DFT results

* fluorite-type AuGa$_2$: AM05 density of states N(E) averaged over approximately E$_F$ ± 0.2 eV 0.310 states/eV per atom, avg. Fermi velocity v$_F$ 11.22 10⁵ m/s
* Nb$_2$O$_2$(Se$_2$O$_5$)(SeO$_3$)$_2$ [Pc]: r2SCAN n$_b$ 1.990, refractive index for light polarized at θ = 8° from z and φ = 180° from x 2.035, refractive index for light polarized at θ = 82° from z and φ = 0° from x 2.122